## tetragonal Ba2AgScO4 [P4/mmm, tetragonal]
r2SCAN results
avg. on-site spring constant k of Ag: 168 N/m
avg. on-site spring constant k of Ba: 97 N/m
avg. on-site spring constant k of Sc: 259 N/m
avg. on-site spring constant k of O: 143 N/m

## MoSi2-type Ti2Zn [I4/mmm]
r2SCAN results
avg. on-site spring constant k of Ti: 134 N/m
avg. on-site spring constant k of Zn: 89 N/m

## cubic Ca3NF3 [Pm-3m, cubic]
r2SCAN results
avg. on-site spring constant k of Ca: 137 N/m
avg. on-site spring constant k of N: 158 N/m
avg. on-site spring constant k of F: 63 N/m

## pyrostilpnite (silver thioantimonite)
r2SCAN results
avg. on-site spring constant k of Ag: 58 N/m
avg. on-site spring constant k of Sb: 147 N/m
avg. on-site spring constant k of S: 110 N/m

## cubic lead(II) fluoride
r2SCAN results
avg. on-site spring constant k of Pb: 91 N/m
avg. on-site spring constant k of F: 45 N/m

## La3TiSb5 [P63/mcm]
r²SCAN+rVV10 results
avg. on-site spring constant k of La: 95 N/m
avg. on-site spring constant k of Ti: 104 N/m
avg. on-site spring constant k of Sb: 94 N/m

## melilite-type Ba2ZnGe2O7
r2SCAN results
avg. on-site spring constant k of Ba: 100 N/m
avg. on-site spring constant k of Zn: 177 N/m
avg. on-site spring constant k of Ge: 581 N/m
avg. on-site spring constant k of O: 226 N/m

## Rb2NaVOF5 [I4mm]
r²SCAN+U results
avg. on-site spring constant k of Rb: 46 N/m
avg. on-site spring constant k of Na: 60 N/m
avg. on-site spring constant k of V: 535 N/m
avg. on-site spring constant k of O: 262 N/m
avg. on-site spring constant k of F: 99 N/m

## Sr3Ga2N4 [C2/c]
r2SCAN results
avg. on-site spring constant k of Sr: 112 N/m
avg. on-site spring constant k of Ga: 249 N/m
avg. on-site spring constant k of N: 161 N/m

## trigonal RbK2Br3 [P-3m1, trigonal]
r²SCAN+rVV10 results
avg. on-site spring constant k of Rb: 33 N/m
avg. on-site spring constant k of K: 31 N/m
avg. on-site spring constant k of Br: 31 N/m

## monoclinic YSc5N6 [C2/m, monoclinic]
r2SCAN results
avg. on-site spring constant k of Y: 285 N/m
avg. on-site spring constant k of Sc: 218 N/m
avg. on-site spring constant k of N: 184 N/m

## tetragonal CaPtSi3 [I4mm, tetragonal]
r2SCAN results
avg. on-site spring constant k of Ca: 67 N/m
avg. on-site spring constant k of Pt: 215 N/m
avg. on-site spring constant k of Si: 134 N/m